DFT results

Crystal & Space group & System & Functional & Result \\
\hline
NiRh$_4$Ge$_2$ & R$\bar{3}$m & - & r²SCAN & Rh–Ge nearest-neighbor distance 2.46 angstrom; Ni–Rh nearest-neighbor distance 2.51 angstrom \\
Y3Ag4Ge2Si2 & Immm & - & r²SCAN & average QTAIM charge of Y 1.70 e; average QTAIM charge of Ag -0.46 e; average QTAIM charge of Ge -1.15 e; average QTAIM charge of Si -0.48 e \\
ZrVI6 & P-31m & - & r²SCAN+U+rVV10 & absolute local spin moment on V including SOC 2.58 Bohr magnetons \\
CsMnF$_4$ & P4/n & - & r²SCAN+U & E$_f$ -3.0 eV atom⁻¹ \\
cesium hexafluoroaurate (CsAuF$_6$) & R$\bar{3}$ & (11$\bar{2}$0) slab, 4.0 Å thick layer & r²SCAN & average nearest-neighbour interatomic distance 2.056 angstrom; film thickness (nucleus to nucleus) 2.960 angstrom; separation of the closest pair of atoms 1.910 angstrom \\
Al$_7$PSb$_6$ & I$\bar{4}$m2 & - & SOGGA11 & average electron effective mass 0.23 mₑ \\
cesium hexafluorotantalate(V) (CsTaF$_6$) & R$\bar{3}$ & - & r²SCAN & E$_f$ -3.5 eV atom⁻¹ \\
Mg$_2$Zn$_4$Se$_5$Te & Cm & (100) biaxial strain, ε = +2% & GGA-PBEsol & hole effective mass (harmonic mean over directions) 0.313 mₑ; elastic strain energy 5.915 meV atom⁻¹; mean in-plane stress σ$_∥$ (positive = tensile) 1.951 GPa \\